DFT results

We ran PET-OMAD-S (machine-learned potential) on cubic Ti2RuRh in Fm-3m and found that its lowest optical phonon at the zone centre (negative if imaginary) is 169.0 cm⁻¹, its mean linear thermal expansion coefficient at 300 K is 9.272 10⁻⁶/K, its mean Grüneisen parameter at 300 K is 2.041, its heat capacity at constant pressure at 300 K is 94.92 J/(mol K) and its entropy at 298.15 K is 123.96 J/(mol K). When orthorhombic SnPb2SiO8 in Cmmm is calculated with PBEsol, the lowest optical phonon at the zone centre (negative if imaginary) is 58.07 cm⁻¹, the mean linear thermal expansion coefficient at 300 K is 4.227 10⁻⁶/K, the mean Grüneisen parameter at 300 K is 0.818, the heat capacity at constant pressure at 300 K is 228.8 J/(mol K) and the entropy at 298.15 K is 239.3 J/(mol K). Experiment gives P (phase not stated) a standard entropy of 5.45 cal/(mol K) (form listed as P, not P4). Experiment gives P (white, I-43m) a linear thermal expansion coefficient of 125 10⁻⁶/K (273 to 373 K), a Grüneisen parameter of 1.28 (293 K, from expansion) and a heat capacity of 23.4 J/(mol K) (273 K). We ran PBEsol on A7 P and found that its lowest optical phonon at the zone centre (negative if imaginary) is 253.6 cm⁻¹, its mean linear thermal expansion coefficient at 300 K is 11.98 10⁻⁶/K, its mean Grüneisen parameter at 300 K is 0.909, its heat capacity at constant pressure at 300 K is 22.12 J/(mol K) and its entropy at 298.15 K is 22.66 J/(mol K). When orthorhombic ordered Ga0.4Al0.6Sb in Imm2 is calculated with PET-OMAD-S (machine-learned potential), the lowest optical phonon at the zone centre (negative if imaginary) is 48.84 cm⁻¹, the mean linear thermal expansion coefficient at 300 K is 4.011 10⁻⁶/K, the mean Grüneisen parameter at 300 K is 0.444, the heat capacity at constant pressure at 300 K is 46.42 J/(mol K) and the entropy at 298.15 K is 71.34 J/(mol K). We ran PBEsol on cubic V3W5 in Im-3m and found that its lowest optical phonon at the zone centre (negative if imaginary) is 148.1 cm⁻¹, its mean linear thermal expansion coefficient at 300 K is 5.256 10⁻⁶/K, its mean Grüneisen parameter at 300 K is 1.667, its heat capacity at constant pressure at 300 K is 188.40 J/(mol K) and its entropy at 298.15 K is 233.12 J/(mol K). When tetragonal TiPtAl2 in P4/mmm is calculated with r2SCAN, the lowest optical phonon at the zone centre (negative if imaginary) is 139.5 cm⁻¹, the mean linear thermal expansion coefficient at 300 K is 10.39 10⁻⁶/K, the mean Grüneisen parameter at 300 K is 2.007, the heat capacity at constant pressure at 300 K is 92.72 J/(mol K) and the entropy at 298.15 K is 113.20 J/(mol K). We ran PET-OMAD-S (machine-learned potential) on anti-CdI2-type Ti2O and found that its lowest optical phonon at the zone centre (negative if imaginary) is 180.4 cm⁻¹, its mean linear thermal expansion coefficient at 300 K is 8.772 10⁻⁶/K, its thermal expansion coefficient across the c axis at 300 K is 8.981 10⁻⁶/K, its thermal expansion coefficient along the c axis at 300 K is 8.353 10⁻⁶/K, its mean Grüneisen parameter at 300 K is 1.653 and its heat capacity at constant pressure at 300 K is 62.04 J/(mol K). We ran PBEsol on cubic Y3PbC in Pm-3m and found that its lowest optical phonon at the zone centre (negative if imaginary) is 89.76 cm⁻¹, its mean linear thermal expansion coefficient at 300 K is 8.780 10⁻⁶/K, its mean Grüneisen parameter at 300 K is 1.334, its heat capacity at constant pressure at 300 K is 116.60 J/(mol K) and its entropy at 298.15 K is 173.60 J/(mol K). We ran PET-OMAD-S (machine-learned potential) on cubic MgY3C in Pm-3m and found that its lowest optical phonon at the zone centre (negative if imaginary) is 104.2 cm⁻¹, its mean linear thermal expansion coefficient at 300 K is 9.343 10⁻⁶/K, its mean Grüneisen parameter at 300 K is 1.162, its heat capacity at constant pressure at 300 K is 116.65 J/(mol K) and its entropy at 298.15 K is 164.35 J/(mol K). We ran PBEsol on monoclinic ordered AlP0.5As0.5 in P21/m and found that its lowest optical phonon at the zone centre (negative if imaginary) is 59.42 cm⁻¹, its mean linear thermal expansion coefficient at 300 K is 3.656 10⁻⁶/K, its mean Grüneisen parameter at 300 K is 0.484, its heat capacity at constant pressure at 300 K is 43.28 J/(mol K) and its entropy at 298.15 K is 50.28 J/(mol K). We ran PBEsol on orthorhombic IrPt3 in Pmmm and found that its lowest optical phonon at the zone centre (negative if imaginary) is 83.20 cm⁻¹, its mean linear thermal expansion coefficient at 300 K is 7.672 10⁻⁶/K, its mean Grüneisen parameter at 300 K is 2.550, its heat capacity at constant pressure at 300 K is 102.28 J/(mol K) and its entropy at 298.15 K is 157.56 J/(mol K). We ran PBEsol on cubic Nb2CrMn in Fm-3m and found that its lowest optical phonon at the zone centre (negative if imaginary) is 238.4 cm⁻¹, its mean linear thermal expansion coefficient at 300 K is 6.029 10⁻⁶/K, its mean Grüneisen parameter at 300 K is 1.524, its heat capacity at constant pressure at 300 K is 94.00 J/(mol K) and its entropy at 298.15 K is 107.24 J/(mol K). We ran PET-OMAD-S (machine-learned potential) on orthorhombic InAl3P3As in Pmm2 and found that its lowest optical phonon at the zone centre (negative if imaginary) is 65.94 cm⁻¹, its mean linear thermal expansion coefficient at 300 K is 3.443 10⁻⁶/K, its mean Grüneisen parameter at 300 K is 0.475, its heat capacity at constant pressure at 300 K is 173.12 J/(mol K) and its entropy at 298.15 K is 209.52 J/(mol K). We ran PBEsol on Cu2CdGeTe4 in I-42m and found that its lowest optical phonon at the zone centre (negative if imaginary) is 39.63 cm⁻¹, its mean linear thermal expansion coefficient at 300 K is 7.608 10⁻⁶/K, its mean Grüneisen parameter at 300 K is 0.861, its heat capacity at constant pressure at 300 K is 193.76 J/(mol K) and its entropy at 298.15 K is 339.12 J/(mol K). When cubic TiPdPb in F-43m is calculated with r2SCAN, the lowest optical phonon at the zone centre (negative if imaginary) is 162.6 cm⁻¹, the mean linear thermal expansion coefficient at 300 K is 9.279 10⁻⁶/K, the mean Grüneisen parameter at 300 K is 1.733, the heat capacity at constant pressure at 300 K is 72.30 J/(mol K) and the entropy at 298.15 K is 109.50 J/(mol K). We ran PBEsol on orthorhombic GaAl2NAs2 in Imm2 and found that its lowest optical phonon at the zone centre (negative if imaginary) is 84.49 cm⁻¹, its mean linear thermal expansion coefficient at 300 K is 6.237 10⁻⁶/K, its mean Grüneisen parameter at 300 K is 0.872, its heat capacity at constant pressure at 300 K is 127.02 J/(mol K) and its entropy at 298.15 K is 152.46 J/(mol K).